Simulation summary

compound; space group; system; method; result
NaYMnO4; Pbcm; -; a learned potential, on slabs that it relaxed and DFT didn't; "average surface energy of the equilibrium crystal shape from slabs relaxed with a machine-learned potential rather than DFT 0.78 J m-2; area fraction of the dominant facet family in the Wulff shape (MLIP-relaxed slabs, no DFT relaxation) 58 %; Wulff shape flatness (MLIP-relaxed slabs, no DFT relaxation) 2.6; elongation of the equilibrium crystal shape from slabs relaxed with a machine-learned potential rather than DFT 1; Wulff shape sphericity (MLIP-relaxed slabs, no DFT relaxation) 0.77"
KCo2Ge2; I4/mmm, #139; -; a learned potential, on slabs that it relaxed and DFT didn't; "average surface energy of the equilibrium crystal shape from slabs relaxed with a machine-learned potential rather than DFT 0.88 J m-2; area fraction of the dominant facet family in the Wulff shape (MLIP-relaxed slabs, no DFT relaxation) 32 %; Wulff shape flatness (MLIP-relaxed slabs, no DFT relaxation) 1.87; elongation of the equilibrium crystal shape from slabs relaxed with a machine-learned potential rather than DFT 1; Wulff shape sphericity (MLIP-relaxed slabs, no DFT relaxation) 0.89"
red lead (Pb3O4); -; face: (0 0 1); a learned potential, on slabs that it relaxed and DFT didn't; "average surface energy of the equilibrium crystal shape from slabs relaxed with a machine-learned potential rather than DFT 0.52 J m-2; area fraction of the dominant facet family in the Wulff shape (MLIP-relaxed slabs, no DFT relaxation) 52 %; Wulff shape flatness (MLIP-relaxed slabs, no DFT relaxation) 1; elongation of the equilibrium crystal shape from slabs relaxed with a machine-learned potential rather than DFT 2.06; Wulff shape sphericity (MLIP-relaxed slabs, no DFT relaxation) 0.87; proportion of the equilibrium habit covered by {001} faces, based on MLP-relaxed slabs without DFT re-relaxation 0.00 %"
GeTa2O6; C2/c, #15; -; a learned potential, on slabs that it relaxed and DFT didn't; "average surface energy of the equilibrium crystal shape from slabs relaxed with a machine-learned potential rather than DFT 0.67 J m-2; area fraction of the dominant facet family in the Wulff shape (MLIP-relaxed slabs, no DFT relaxation) 52 %; Wulff shape flatness (MLIP-relaxed slabs, no DFT relaxation) 2.25; elongation of the equilibrium crystal shape from slabs relaxed with a machine-learned potential rather than DFT 1.01; Wulff shape sphericity (MLIP-relaxed slabs, no DFT relaxation) 0.81"